| Crystal | Space group | Method | Result |
|---|---|---|---|
| chalcopyrite CuGaS2 | I-42d | DFT-LDA | volume of the conventional unit cell (Z = 4) 284.8 Å³ |
| Co₃Pd₂Ni₂ | #160 | PET-OMat-S (machine-learned potential) | volume of the conventional unit cell (hexagonal axes, 21 atoms) 258.4 Å³; volume per atom 12.30 Å³ |
| CsPbCO₃F | #187 | PBEsol0 | volume of the conventional unit cell 122.8 Å³; number of formula units Z 1 |
| Ga2BiSe4 | P4/nnc | r2SCAN meta-GGA | volume of the conventional unit cell 783.0 Å³; number of atoms in the cell 28 |